Computed values

BaMgSe₂ in Cm, monoclinic by SevenNet-l3i5 (machine-learned potential) -> unit cell volume 225.6 Å³, number of atoms in the cell 8
IrNiGeSi in Pmc21 by PBEsol -> unit cell volume 109.6 Å³, number of formula units Z 2
CaSb₆O₄(PO₄)₄ in P-1, triclinic by r2SCAN -> unit cell volume (Z = 1) 428.4 Å³
lanthanum dititanate (La₂Ti₂O₇) in C2/m, monoclinic by MACE-MPA-0 (machine-learned potential) -> unit cell volume (Z = 2) 372.7 Å³
Ta₂TcRu in Fm-3m, cubic by r2SCAN -> unit cell volume (Z = 4) 252.5 Å³
Hf₂Si₂SeS in P4mm, tetragonal by PBE -> unit cell volume 105.8 Å³, number of formula units Z 1
Al₄PN₃ in P-43m, cubic by PBE -> unit cell volume 103.8 Å³, number of atoms in the cell 8
Ba4MgSb3O12 in Im-3m by r2SCAN -> unit cell volume (40 atoms) 564.4 Å³
ErLuCl6 in Amm2 by r2SCAN+rVV10 -> unit cell volume (Z = 2) 368.6 Å³, volume per atom 23.04 Å³
C13H5ClO9Ru3 in P-1 by r2SCAN+rVV10 -> unit cell volume (Z = 2) 840.7 Å³
Ba5Ta4O15 in P-3m1 by PBEsol -> unit cell volume (Z = 1) 338.6 Å³
TeOF2 in Pnma by r2SCAN+rVV10 -> unit cell volume 220.2 Å³, number of formula units Z 4
AgNiTe2 in R-3m by r2SCAN+rVV10 -> unit cell volume (hexagonal axes, 12 atoms) 255.7 Å³
Zr₃TiTe₈ in C2/m, monoclinic by rev-vdW-DF2 -> unit cell volume 694.8 Å³, number of formula units Z 2
NaFePd2O6 in P21/m by r2SCAN+U -> unit cell volume 260.8 Å³, number of formula units Z 2, volume per atom 13.04 Å³
YSc₅Al₄ in P4/mmm, tetragonal by HSE06 -> unit cell volume 211.8 Å³, number of formula units Z 1, volume per atom 21.18 Å³
CsCuI₂ in P4/nmm, tetragonal by PBEsol -> unit cell volume 290.0 Å³, number of formula units Z 2, volume per atom 36.25 Å³
Ba₂CaBi₂ in P-3m1, trigonal by PBEsol -> unit cell volume 206.8 Å³, number of formula units Z 1
Ir₃Ge in Pm-3m, cubic by MS-B86bl -> unit cell volume 56.34 Å³, number of formula units Z 1, volume per atom 14.09 Å³
Ta2S in Pbcm by r2SCAN -> unit cell volume (Z = 12) 632.9 Å³
YTiPt₂ in P4/mmm, tetragonal by PBEsol -> unit cell volume (Z = 1) 71.52 Å³
SrLaNb₂O₆ in I-42m, tetragonal by r2SCAN-L -> unit cell volume (20 atoms) 264.0 Å³
zirconium silicate (ZrSiO₄) in I4₁/amd, tetragonal by MACE-MPA-0+D3(BJ) (machine-learned potential) -> unit cell volume 268.4 Å³, number of formula units Z 4
Zr₆PtPd in I4/mmm, tetragonal by PBEsol -> unit cell volume (Z = 2) 319.5 Å³
zincblende magnesium selenide by r2SCAN -> unit cell volume (Z = 4) 209.5 Å³
TiWNi₂ in P4/mmm, tetragonal by PBEsol -> unit cell volume 51.42 Å³, number of formula units Z 1
iridium (Ir) by PBE -> unit cell volume (4 atoms) 57.95 Å³
MgZr₂Nb₂Al₅ in R-3m, rhombohedral by r2SCAN -> unit cell volume (hexagonal axes, Z = 6) 1065 Å³
manganese(II) oxide (MnO) in Pbca, orthorhombic by r2SCAN+U -> unit cell volume (Z = 8) 222.7 Å³
Cs₂HgIBr₃ in Immm, orthorhombic by PET-MAD-S 1.6 (machine-learned potential) -> unit cell volume (Z = 2) 606.8 Å³, volume per atom 43.34 Å³
BiInS₂ in R-3m, rhombohedral by r2SCAN+rVV10 -> unit cell volume (hexagonal axes, 12 atoms) 307.0 Å³, volume per atom 25.58 Å³
DyTiO₃Cl in C2/m, monoclinic by HSE06 -> unit cell volume 357.4 Å³, number of atoms in the cell 24, volume per atom 14.89 Å³